{"compound": "Cs2Bi2ZrSe6", "space_group": "P-31m", "method": "r2SCAN+rVV10", "conventional cell volume [Å³]": 373.1, "number of formula units Z": 1, "volume per atom [Å³]": 33.92}
{"compound": "K2GeTeO6", "space_group": "No. 146", "method": "r2SCANh", "conventional cell volume (hexagonal axes) [Å³]": 423.0, "number of formula units Z": 3}